With r2SCAN+U+rVV10, we obtain for double perovskite cesium sodium iron chloride an E_hull of 0.0 meV/atom and a calculated density of 3.42 g/cm³.
With r2SCAN, we obtain for Al2B2Na2O7 [P-31c, #163] an E_hull of 12 meV/atom, a cohesion energy of 5.97 eV atom⁻¹ and a calculated density of 2.53 g/cm³. Experimentally, it has a density of 2.532 g/cm³ (trigonal, powder, calculated from X-ray cell, X-ray Rietveld refinement).
With r2SCAN+U, we obtain for Br6CeIn2Na [R3, #146] an E_hull of 35 meV/atom and a calculated density of 3.97 g/cm³.
With r2SCAN+rVV10, we obtain for HgI6NpTl2 [R3, #146] an E_hull of 123 meV/atom, a cohesion energy of 2.70 eV atom⁻¹, a calculated density of 5.73 g/cm³ and a SOC-corrected formation energy of -0.739 eV atom⁻¹.
With r2SCAN+rVV10, we obtain for Ag2USe3 [P21/m] an E_hull of 33 meV/atom, a cohesion energy of 4.20 eV atom⁻¹, a calculated density of 7.92 g/cm³ and a SOC-corrected formation energy of -0.790 eV atom⁻¹.
With r2SCAN+rVV10, we obtain for TlAgYCl5 [C2/c] an E_hull of 52 meV/atom, a cohesion energy of 3.85 eV atom⁻¹, a calculated density of 4.29 g/cm³ and a SOC-corrected formation energy of -1.777 eV atom⁻¹.
With r2SCAN+rVV10, we obtain for C14H6Ag2N2NiO10 [P-1] an E_hull of 335 meV/atom, a cohesion energy of 5.30 eV atom⁻¹ and a calculated density of 2.90 g/cm³.
Calculations on CaF6MgSr [P-31c, #163] with r2SCAN yield an E_hull of 79 meV/atom, a cohesion energy of 5.23 eV atom⁻¹ and a calculated density of 3.24 g/cm³.
With r2SCAN+U+rVV10, we obtain for Hg3VS2F6 [C2/m] an E_hull of 0.0 meV/atom, a calculated density of 6.72 g/cm³ and a SOC-corrected formation energy of -1.849 eV atom⁻¹.
With r2SCAN+rVV10, we obtain for BeRb4Sb2 [R-3m, #166] an E_hull of 0.0 meV/atom, a cohesion energy of 2.30 eV atom⁻¹, a calculated density of 3.19 g/cm³ and a SOC-corrected formation energy of -0.475 eV atom⁻¹.
Calculations on BaAu2SnS4 [C2221] with r2SCAN+rVV10 yield an E_hull of 0.0 meV/atom, a cohesion energy of 4.09 eV atom⁻¹, a calculated density of 6.40 g/cm³ and a SOC-corrected formation energy of -0.881 eV atom⁻¹. Experiment gives it a density of 6.34 g/cm³ (orthorhombic, calculated from lattice parameters).
Calculations on GeMgNa2S4 [I-4, #82] with r2SCAN yield an E_hull of 19 meV/atom, a cohesion energy of 3.60 eV atom⁻¹ and a calculated density of 2.37 g/cm³.
With r2SCAN, we obtain for AcAlO6Se [P312, #149] an E_hull of 48 meV/atom, a cohesion energy of 5.32 eV atom⁻¹, a calculated density of 6.26 g/cm³ and a SOC-corrected formation energy of -2.350 eV atom⁻¹.
With r2SCAN, we obtain for AgH3KRb [P21/m, #11] an E_hull of 48 meV/atom, a cohesion energy of 2.05 eV atom⁻¹ and a calculated density of 2.80 g/cm³.
With r2SCAN, we obtain for Ca2NpS4 [Pbam, #55] an E_hull of 53 meV/atom, a cohesion energy of 5.07 eV atom⁻¹, a calculated density of 4.33 g/cm³ and a SOC-corrected formation energy of -2.185 eV atom⁻¹.
With r2SCAN, we obtain for Ba2O6PaV [Fm-3m, #225] an E_hull of 0.0 meV/atom, a cohesion energy of 6.56 eV atom⁻¹, a calculated density of 7.30 g/cm³ and a SOC-corrected formation energy of -3.360 eV atom⁻¹.